Computed values

## half-Heusler ScPdSb, Sn_Sb, in the growth that favours it most
r²SCAN with HSE06 band edges results
remark: Its formation energy is below zero at every Fermi level, so either the crystal takes up this defect in bulk, or a competing phase that would limit it isn't listed
formation energy (EF = Eg/2): -0.56 eV

## orthorhombic Li4Ra3P4 (space group No. 71)
r²SCAN shifted to the HSE06 gap results
static refractive index n(0): 2.74
optical dielectric constant: 7.49
refractive index n (λ = 589 nm): 3.14
zero-frequency electronic birefringence Δn(0): 0.106
Δn at 589 nm: 0.135
photon energy hν at the 1 per micron onset of direct absorption: 1.84 eV

## Sr5(PO4)3Cl (space group P63/m)
DFT (r2SCAN) results
elastic constant C11: 121 GPa
elastic constant C12: 37.0 GPa
elastic constant C13: 54.4 GPa
elastic constant C33: 164 GPa
elastic constant C44: 41.6 GPa

## orthorhombic YTh2P3 (space group No. 71)
DFT (r2SCAN) results
mean Y Bader volume: 15.7 Å3
mean Th Bader volume: 22.5 Å3
mean P Bader volume: 28.9 Å3

## orthorhombic ordered YSe0.75S0.25 (space group No. 65)
DFT (r2SCAN) results
real part of the dielectric constant at a wavelength of 633 nm: -6.2
absorptive part ε2 of the complex permittivity for 633 nm light: 5.1

## triclinic Am3NbO7 (space group No. 2)
DFT (r2SCAN) results
E_form: -3.2 eV per atom

## Tl2AlF5 (space group Cmcm)
DFT (r2SCAN) results
principal EFG component Vzz at the Tl site: 6.97 ×10²¹ V/m²
quadrupole asymmetry parameter for thallium: 0.25
principal EFG component Vzz at the Al site: 2.54 ×10²¹ V/m²
quadrupole asymmetry parameter for aluminum: 0.00
size of the Al NMR quadrupolar coupling CQ: 8.99 MHz
highest pure quadrupole resonance frequency of aluminum: 2.70 MHz

## orthorhombic LaRhAg (space group No. 63)
DFT (r2SCAN) results
Im ε_inter at ħω = 0.5 eV: 45
Im ε_inter at ħω = 0.75 eV: 40
Im ε_inter at ħω = 1 eV: 35
Im ε_inter at ħω = 1.25 eV: 31
Im ε_inter at ħω = 1.5 eV: 24
Im ε_inter at ħω = 2 eV: 18